Calculated properties

Within DFT-r2SCAN, chalcopyrite CuGaS$_{2}$ is found to have a volume of the conventional unit cell of 297.3 Å³ and a number of atoms in the cell of 16.